Ga₂MnSe₃S in P1, triclinic | DFT (r2SCAN) | elastic constant (C24) 2.4 GPa | elastic constant (C25) 0.1 GPa | elastic constant (C26) 0.1 GPa | elastic constant (C34) 2.5 GPa | elastic constant (C35) -2.6 GPa | elastic constant (C36) 0.4 GPa